r²SCAN+SOC predicts that CuScW2O8 (P-1) (remark: The undoped crystal's own electrons and holes change the coefficient by 10 μV/K or more up to 10¹⁹ per cm³ at 900 K, and the second set's often at heavier doping and lower temperature too. Those values, of which some even have their sign reversed, hang on the gap, and on giving electrons and holes the same relaxation time. r2SCAN usually makes a gap too narrow. HSE06 gives these bands a gap of 2.08 eV) has a Seebeck coefficient S (undoped, DOS scattering, 600 K) of -236 μV/K and a Seebeck coefficient S (undoped, DOS scattering, 900 K) of -230 μV/K. PBEsol predicts that Ca2ScRuO6 (Fm-3m) (remark: not the ground state) has a net magnetic moment μ of 0.2 μ_B/atom. r²SCAN predicts that ordered Ba0.75Ca0.25Zn (P4/mmm) has a mean atoms-in-molecules (AIM) basin volume for Ba of 31.1 Å^3, a mean atoms-in-molecules (AIM) basin volume for Ca of 16.1 Å^3 and a mean atoms-in-molecules (AIM) basin volume for Zn of 35.3 Å^3. r²SCAN+rVV10 gives Cs2CrRhS4 (C2/c) an energy above the ground-state hull of 105 meV/atom, an E_coh of 3.90 eV/atom and a ρ of 4.14 g/cm³. r²SCAN+rVV10 gives La2GeP (Cmcm) a plasma frequency of 2.20 eV, a r.m.s. Fermi speed of 3.66 ×10⁵ m/s, a ρ0λ product of 37.7 ×10⁻¹⁶ Ω m², a lowest plasma frequency ωp of 1.75 eV, a largest principal plasma frequency of 2.77 eV and a ρ0λ along the best axis of 23.3 ×10⁻¹⁶ Ω m². r²SCAN predicts that calcium pyroniobate (Ca2Nb2O7) (P21) has a frequency ω of the strongest infrared-active mode of 185 cm^-1, an integrated molar absorption coefficient of the strongest IR band of 1228 km/mol, a total IR intensity of 15161 km/mol and a maximum polar-mode LO frequency ωLO of 889 cm^-1. r²SCAN+rVV10 gives K2HfI2Br4 (I4/mmm) a basal-plane hole effective mass of 2.6 m_e and a mh* along c of 0.61 m_e. r²SCAN with HSE06's shift predicts that melt-quenched amorphous Ge–Te–Se (30 at.% Ge, 43 at.% Te and 27 at.% Se) (remark: a learned potential made the glass) has an index of refraction at 1550 nm of 3.730. r²SCAN gives YPtCu (Cmcm) a Vzz(Y) of 4.80 ×10²¹ V/m², an EFG asymmetry (Y) of 0.52, a Vzz(Cu) of 5.48 ×10²¹ V/m², an EFG asymmetry (Cu) of 0.30, an abs(CQ) for Cu of 29.2 MHz and a highest Cu NQR frequency of 14.8 MHz. r²SCAN predicts that Ca2MgWN4 (Pmn21) (remark: signs depend on the cell's orientation) has a second-order non-linear optical coefficient d33 of -2.95 pm/V, a second-order non-linear optical coefficient d31 of 2.61 pm/V and a second-order non-linear optical coefficient d32 of 2.35 pm/V. r²SCAN+rVV10 predicts that the Sn(100)/YTaO4(−111) interface (remark: this method failed a lab check: a work of adhesion's change between two substrates) has a work of separation W_sep of 0.41 J/m^2, a metal–substrate work of adhesion Wa (not exceeding 2σ_metal) of 0.41 J/m^2 and a contact angle (CA) of 108 deg. r²SCAN+U+rVV10 gives a (010)-oriented surface of FeO(NO3) (Pna21) a surface ionization energy of 7.7 eV.